Simulation summary

When spinel Cu2GeO4 (I41/amd) is calculated with r²SCAN+U, the total moment μ_tot is 0.00 μB per formula unit.
We ran r²SCAN+rVV10 on Pb3Sb2 (R-3m) and found that its total moment μ_tot is 0.00 μB per formula unit.
When TlSrF5 (P4/mmm) is calculated with r²SCAN, the total moment μ_tot is 0.00 μB per formula unit.
When CaZrN2 (I41/amd) is calculated with r²SCAN, the total moment μ_tot is 0.00 μB per formula unit.
We ran r²SCAN on Mg2Co3Pt3C2 (P-4m2) (remark: another spin order may be lower) and found that its total moment μ_tot is 4.98 μB per formula unit.
We ran r²SCAN on AgAl3Te5 (C2221) and found that its total moment μ_tot is 0.00 μB per formula unit.
We ran r²SCAN+rVV10 on BiRhO3 (Pnma) and found that its total moment μ_tot is 0.00 μB per formula unit.
When Pt3CrTe8 (C2/m) is calculated with r²SCAN+rVV10, the total moment μ_tot is 0.00 μB per formula unit.
When HgCr2Se4 (Fd-3m) is calculated with LDA, the total moment μ_tot is 5.96 μB per formula unit.
When CaTe2O5 (P21/c) is calculated with r²SCAN, the total moment μ_tot is 0.00 μB per formula unit.
When YBeB3 (P4/mbm) is calculated with r²SCAN, the total moment μ_tot is 0.00 μB per formula unit.
When Bi2FeAlO6 (C2/m) is calculated with HSE06 (remark: doubtful; other calculations of this phase find no net moment), the total moment μ_tot is 1.88 μB per formula unit.